Simulation summary

At the r²SCAN+U level, Ba4Cu3MnO8 [P4_2/mmc, #131] shows a magnetic moment of 0.00 μB per formula unit. According to vdW-DF3-opt2, Cd2AuNbF6 [P-31m, #162] has a total spin moment of 0.00 μB/formula unit. At the HSEsol level, Ag3SbS4 [Pmn2_1, #31] shows a net moment per formula unit of 0.00 μB. According to r²SCAN, Ni2AlZr2N5 [P3m1, #156] (remark: the magnetic order is undecided) has a net magnetic moment of 0.00 μB per formula unit. According to r²SCAN, MnWO4 [I4_1md, #109] has a total magnetization of 0.00 μB per formula unit. At the r²SCAN level, CrFe2Ir3 [Cmmm, #65] shows a magnetic moment per formula unit of 0.00 μB. At the r²SCAN level, YZrO2N [P-3m1, #164] shows a net magnetic moment of 0.00 μB/formula unit. At the r²SCAN level, TaNb2VIr4Ge4 [Pm, #6] shows a total magnetic moment of 1.41 μB/formula unit.